Calculated properties

Sc2Zr3Ge4 (space group P21/c) was studied in r²SCAN, where its bulk modulus B equals 112 GPa.